Calculated properties

orthorhombic Ag2CdGeS4 in Pna2_1 / DFT (r2SCAN) / max. EO coefficient r_ij 4.11 pm/V / maximum electro-optic figure of merit n³r 66.9 pm/V / maximum n³r/ε with ε along the applied field 7.12 pm/V
tetragonal Zr4IrZn in I422 / DFT (r2SCAN) / bulk modulus B_0 128 GPa
rhombohedral Ba2LiO2Br in R-3m, lattice fixed to that of Sr2LiO2Br / DFT (r2SCAN) / mean nearest-neighbor separation 2.205 Å / avg. NN distance at the Ba site (3 neighbors) 2.445 Å
Pd(111)–Pd-terminated PdCoO2(0001) interface / r2SCAN+rVV10 / work of separation (WoS) 4.08 J m⁻² / metal–substrate work of adhesion W_a (not exceeding 2σ_metal) 3.78 J m⁻² / contact angle 0 degrees / interface distance d_int 2.29 Å
rhombohedral LaOF, Mg substituting for La (Mg_La) / r2SCAN with HSE06 band edges (remark: further charges may be stable) / N_unpaired (q = 0) 1 / N_unpaired (q = -1) 0.00
monoclinic Na2TeO3 in P2_1/c / DD-r2SCANH with spin-orbit coupling / calculated bandgap 5.7 eV
orthorhombic Sc5Co6Al in Cmmm / DFT (r2SCAN) / shortest Sc–Co distance 2.61 Å / shortest Co–Al distance 2.62 Å
orthorhombic Sr3Pt2Sn3 in Cmcm / DFT (r2SCAN) / 44 component of the elastic stiffness tensor in Voigt notation 22.8 GPa / 55 component of the elastic stiffness tensor in Voigt notation 33.1 GPa / 66 component of the elastic stiffness tensor in Voigt notation 24.1 GPa
hexagonal LaNi6Ga4 in P-6m2 / DFT (r2SCAN) / wavelength of the reflectance dip 390 nm / R at the reflectance dip 42 %
SmPN3 in C2/c / DFT (r2SCAN) (remark: 4f levels left out) / energy above the convex hull 251 meV atom⁻¹ / crystal density 5.92 g/cm^3
Fe(110)–baddeleyite-structured ZrO2(111) interface / r2SCAN+rVV10 with HSE06 band edges / n-type SBH 1.15 eV
L12 Ni3Si(110) on a trigonal Nd2O2S(0001) substrate / r2SCAN+rVV10 with HSE06 band edges (remark: this method failed a lab check: a barrier's change between two metals on one substrate; 4f levels left out) / n-type SBH 1.49 eV / p-type SBH 2.40 eV
tetragonal CuMnGaS3 in I-42d / DFT (r2SCAN) / crystal density 4.05 g/cm^3 / decomposition energy (negative if stable) 7 meV atom⁻¹ / cohesive energy E_c 3.98 eV/atom
orthorhombic RbK2NaCl4 in Cmcm / r2SCAN+rVV10 / c-axis hole effective mass 7.0 m0 / hole effective mass along a 19 m0
orthorhombic TaW5Mo2 in Pbam / MS-B86bl / mean density of states in a window of roughly ±0.4 eV centred on E_F 0.448 states/eV per atom
CsTlPu2Cl8 in P2/m / r2SCAN+U / energy above the convex hull 74 meV atom⁻¹ / crystal density 4.25 g/cm^3
SrCoO3 in Cmc21 / r2SCAN+U / plasma frequency ω_p 1.58 eV / RMS Fermi velocity 3.43 ×10⁵ m/s / product of resistivity and mean free path 78.2 ×10⁻¹⁶ Ω m² / minimum plasma energy ħω_p 1.08 eV / largest principal value of ω_p 1.88 eV / ρ_0λ along the best axis 59.1 ×10⁻¹⁶ Ω m²
rhombohedral PtSe2 in R-3m / r2SCAN + spin-orbit coupling (remark: The undoped crystal's own electrons and holes change the coefficient by 10 μV/K or more up to 10¹⁹ per cm³ at 300 K, up to 10²⁰ at 600 K and up to 10²⁰ at 900 K, and the second set's often at heavier doping and lower temperature too. Those values, of which some even have their sign reversed, hang on the gap, and on giving electrons and holes the same relaxation time. r2SCAN usually makes a gap too narrow. HSE06 gives these bands a gap of 0.46 eV) / undoped electrical conductivity over relaxation time at room temperature 0.12 ×10¹⁸ per Ω m s / undoped electrical conductivity over relaxation time at 600 K 2.2 ×10¹⁸ per Ω m s / undoped electrical conductivity over relaxation time at 900 K 7.0 ×10¹⁸ per Ω m s
SrLa2ZrO6 in R3, at 300 K / DFT (r2SCAN) / ω at 50% κ_ph accumulation 46 cm-1 / ω at 90% κ_ph accumulation 111 cm-1
orthorhombic CeErTe3 in Cmcm / r2SCAN+rVV10 / c-axis hole effective mass 0.27 m0 / b-axis hole mass m_h,b 0.76 m0 / hole effective mass along a 0.87 m0
Sr2InHfO6 in P21/c / DFT (r2SCAN) / √⟨u_a²⟩ of Hf at 298 K 0.070 Å / √⟨u_b²⟩ of Hf at 298 K 0.068 Å / rms displacement of Hf along c at 298 K 0.069 Å / √⟨u_a²⟩ of O at 298 K 0.098 Å / √⟨u_b²⟩ of O at 298 K 0.103 Å / rms displacement of O along c at 298 K 0.101 Å
body-centered cubic Mo / DFT (PBEsol) / e-ph coupling constant 0.427 / electronic mean free path at room temperature 12.78 nm; vs measured: electron–phonon coupling constant = 0.41 (bcc, by McMillan's formula, from McMillan equation with mu* = 0.13)
monoclinic Sc4H11F in Cm / hybrid DFT (HSE06) / calculated largest energy gap near the Fermi level 0.513 eV / calculated HOMO-LUMO energy gap ΔE_HL 0.513 eV
rhombohedral CsTmS2 in R-3m, Tm-on-Cs antisite defect (Tm_Cs) / r2SCAN+rVV10 with HSE06 band edges (remark: further charges may be stable) / PL band width W(300 K) for hole capture by the +1 state 0.45 eV
Cd2SSe in P-1 / SG4 / calculated HOMO-LUMO energy gap ΔE_HL 0.000 eV
CsUO2(SeO3)Cl in P21/c, (001) surface, ending in O over Cs / DFT (r2SCAN) / outward relaxation of surface O atoms relative to the slab center 0.01 Å
triclinic BaGeB2S6 in P1, at 600 kelvin / DFT (r2SCAN) / median mean free path of heat carriers 26 nm / median phonon group velocity (heat-carrying modes) 2.6 km s⁻¹ / median lifetime of heat-carrying phonons 8.8 ps
ScSb3Te6 in R-3m, Sb on Te's site, site 6c at 0 0 0.21 / r2SCAN+rVV10 with HSE06 band edges / (0/-) level relative to the valence band maximum 0.02 eV / (0/-) level's depth below the conduction band minimum 0.96 eV
monoclinic K4IrO4 in C2/m, at 300 kelvin / DFT (r2SCAN) / percentage ratio of third-order to harmonic forces under classical thermal sampling 22 / four-phonon scattering as a percentage of all scattering of heat-carrying phonons 15 / coherences' conductivity κ_C as a percentage of total lattice thermal conductivity 15
Zr2Si on a Si(111) substrate, with segregated Sn / r2SCAN with HSE06 band edges (remark: this method failed its lab check) / n-type SBH 0.53 eV / p-type SBH 0.59 eV
tetragonal MoFeNiRh in I-4m2 / DFT (r2SCAN) / (ρλ)_max (worst transport axis) 12.8 ×10⁻¹⁶ Ω m² / transport spin polarisation -42 %
rhombohedral NbHSeS in R3m / r2SCAN+rVV10 / principal EFG component V_zz at the Nb site -2.85 ×10²¹ V/m² / EFG asymmetry parameter η at the Nb site 0.00 / size of the Nb NMR quadrupolar coupling C_Q 22.0 MHz / highest zero-field quadrupole resonance frequency of the Nb nuclei 3.67 MHz / principal EFG component V_zz at the H site -0.81 ×10²¹ V/m² / EFG asymmetry parameter η at the H site 0.00